Crystal & Space group & Method & E_hull [meV/atom] & E_coh [eV/atom] & D(EF) [per eV per atom] & Unrenormalized Sommerfeld coefficient γ0 [mJ/(mol K²)] & Mass density [g/cc] \\
\hline
Fe6RhPd5 & Immm & DFT-r2SCAN & 37 & 4.61 & 0.70 & 19.7 & 9.84 \\